DFT results

formula & space group & functional & unit cell volume [Å³] & number of atoms in the cell \\
\hline
ScAs3Se6 & C2/m & r2SCAN+rVV10 & 980.4 & 40 \\